La2InAl2 (P4/mbm) | r²SCAN | average net Bader charge per La atom 1.19 e | average net Bader charge per In atom -1.02 e | average net Bader charge per Al atom -0.68 e
CoRu3Ir12 (P4/mmm) | r²SCAN | magnetic moment per atom 0.00 Bohr magnetons per atom
RbVO(P2O7) (P21/c), O vacancy, site 4e at 0.04 0.02 0.9 | r²SCAN with HSE06 band edges (remark: further charges may be stable) | ZPL (h⁺ capture at q = 0) 2.47 eV | relaxation energy for hole capture in charge state 0 0.84 eV | mean phonon energy Eph for capture of a hole by the 0 charge state 93 meV | PL peak position for radiative hole capture by the 0 charge state 1.63 eV | emission FWHM at 300 K for hole capture in charge state 0 0.68 eV
PdF5 (C2/c) | r²SCAN+rVV10 | valence-band effective DOS at 300 K 7.7e+20 cm^-3 | valence-band separation Ev1 − Ev2 within the VBM spin channel 0.00 eV | E_VBM − E_VBM(opposite spin) 0.19 eV
Cs4PdP2Se8 (P21/c) | r²SCAN+rVV10 shifted to the HSE06 gap | calculated E_onset − Eg 0.15 eV | E_onset (direct absorption, α = 10/μm) 3.26 eV | optical absorption coefficient for vertical transitions at a wavelength of 589 nm 0.00 per μm | theoretical maximum power conversion efficiency of a 0.5 μm thick solar cell from direct absorption 12.1 %
Ca2Rh3CuGe4 (P-4m2) | r²SCAN | average volume per atom 17.8 Å^3/atom
SrMgBiH (P4/nmm) | r²SCAN shifted to the HSE06 gap + spin-orbit coupling | real part of the refractive index at 589 nm with the electric field perpendicular to c 3.95 | c-axis refractive index at 589 nm 3.85
orthorhombic CaH2 (011)/cubic La2O3 (110) interface | r²SCAN+rVV10 | work of separation 1.37 J m-2 | minimum interfacial distance 2.27 Å | interfacial dipole 1.67 eV
IrPt5Ni3 (P31m) | PBEsol | isotropic aggregate VS 2.423 km s⁻¹ | elastic Debye temperature θD 338.6 K
MgNb2Ru3 (P4/mmm) | PBEsol+DMFT | maximum long-time d-shell magnetic moment in the paramagnetic phase 0.094 Bohr magnetons | highest instantaneous on-site magnetic moment of the d electrons 1.700 Bohr magnetons | quasiparticle mass enhancement 1.146
Mo2TeSe2S (P3m1) | r²SCAN+rVV10 | interband transition threshold 1.07 eV | percentage of solar radiation absorbed by an opaque slab 59 % | VLT (10 nm film) 28 % | spectral extent of optical hyperbolicity 0.00 eV | average interband ε₂ between 800 and 2500 nm 1.5
La2Rh5Zn12 (R-3m) | r²SCAN | La 5d contribution to N(EF) in states per eV per La atom 0.73 | La 4f contribution to N(EF) in states per eV per La atom 0.074 | Rh 4d contribution to N(EF) in states per eV per Rh atom 0.71 | Zn 3d contribution to N(EF) in states per eV per Zn atom 0.013
TiNbNi (Ima2) | r²SCAN | formation energy from the elements -0.23 eV atom⁻¹
C12H8N2O6U (Cc) | HSE06 | calculated electronic band gap 4.08 eV
NaBa4AuC2O10 (I-42m), at 12 GPa | MACE-MPA-0 (machine-learned potential) | average volume per atom 13.8 Å^3/atom
Sc3Ir2Si4 (Pnma) | r²SCAN | bulk resistivity times mean free path along the axis where the product is largest 59.4 ×10⁻¹⁶ Ω m²
Sr2Au6SnSi (Pmmn) | r²SCAN | Sr 4d contribution to N(EF) in states per eV per Sr atom 0.47 | Au 5d contribution to N(EF) in states per eV per Au atom 0.056 | Sn 5s contribution to N(EF) in states per eV per Sn atom 0.093 | Sn 5p contribution to N(EF) in states per eV per Sn atom 0.26 | Si 3p contribution to N(EF) in states per eV per Si atom 0.30
Sr2Rh2Sn (C2/c) | r²SCAN | formation energy from the elements -0.57 eV atom⁻¹
PdInTeO6 (P42nm) | r²SCAN | principal component of the electric field gradient at the indium site 5.22 ×10²¹ V/m² | EFG asymmetry parameter η at the In site 0.40 | absolute value of eQV_zz/h at the indium nucleus 97.4 MHz | highest-frequency In NQR line 16.0 MHz | principal component of the electric field gradient at the tellurium site -2.91 ×10²¹ V/m² | EFG asymmetry parameter η at the Te site 0.33
LaAs2P3 (P21/m) | r²SCAN (remark: may be too low, without LO-TO splitting) | frequency of the highest phonon mode 469 1/cm
Mg2ZnCdTe4 (Pm) | r²SCAN | calculated lowest direct band-gap energy E_dir 2.026 eV
WTe2 (P-6m2) | r²SCAN+rVV10 | in-plane electron effective mass m*ab 0.44 mₑ | c-axis electron effective mass 0.99 mₑ
Bi2O2Te (I4/mmm) | r²SCAN | nearest-neighbour Bi–O distance 2.34 Å | nearest-neighbour Bi–Te distance 3.44 Å
ScSbSe3 (P21/m), electrons | HSE06 + spin-orbit coupling | absolute Seebeck coefficient S(T = 600 K) at doping level N = 1e+18 cm⁻³ -573 μV K⁻¹ | absolute Seebeck coefficient S(T = 600 K) at doping level N = 1e+19 cm⁻³ -375 μV K⁻¹ | absolute Seebeck coefficient S(T = 600 K) at doping level N = 1e+20 cm⁻³ -182 μV K⁻¹ | absolute Seebeck coefficient S(T = 600 K) at doping level N = 1e+21 cm⁻³ -56 μV K⁻¹
CsVN2 (Fd-3m) | r²SCAN | shear modulus G 50 GPa | modulus of elasticity in tension 132 GPa
LaNiIn2 (Cmcm) | r²SCAN | plasma energy ħω_p 3.34 eV | root mean square (RMS) electron velocity on the Fermi surface 3.92 ×10⁵ m/s | figure of merit ρ0λ 18.9 ×10⁻¹⁶ Ω m² | ωp,min 3.13 eV | ħω_p (max) 3.70 eV | ρλ along the most favorable axis 14.8 ×10⁻¹⁶ Ω m²
HfSnS4 (P3m1), +4.5% uniaxial strain along [1-100], other dimensions held | HSE06+D3 | lowest zone-centre optic mode frequency (negative when imaginary) 16.94 1/cm
Sc6PtCu5 (Cmmm) | WC | calculated electronic band gap 0.00 eV
Al3Ga2Sb2As3 (Cm), +0.5% biaxial strain in the (001) plane | r²SCAN | ΔE vs. the undeformed cell 0.489 meV/atom | mean in-plane stress σ∥ (positive = tensile) 0.618 GPa
ordered GaP0.2As0.8 (Imm2) | r²SCAN | unit-cell edge length a 3.979 Å | unit cell dimension b 19.88 Å | c 5.617 Å | ρ 5.077 g/cm^3 | average nearest-neighbor distance 2.417 Å
AgTi2(PO4)3 (R-3c), electrons | r²SCAN + spin-orbit coupling (remark: The electrons are so heavy that they may hop rather than move in bands, which the calculation assumes) | absolute Seebeck coefficient S(T = 900 K) at doping level N = 1e+18 cm⁻³ -894 μV K⁻¹ | absolute Seebeck coefficient S(T = 900 K) at doping level N = 1e+19 cm⁻³ -695 μV K⁻¹ | absolute Seebeck coefficient S(T = 900 K) at doping level N = 1e+20 cm⁻³ -497 μV K⁻¹ | absolute Seebeck coefficient S(T = 900 K) at doping level N = 1e+21 cm⁻³ -300 μV K⁻¹
Ba3MgO (Pm-3m), +1% biaxial strain in the (001) plane | SCAN | density of states N(E) averaged over approximately EF ± 0.2 eV 0.895 states/eV per atom | ΔE vs. the undeformed cell 0.103 meV/atom | mean in-plane stress σ∥ (positive = tensile) 0.159 GPa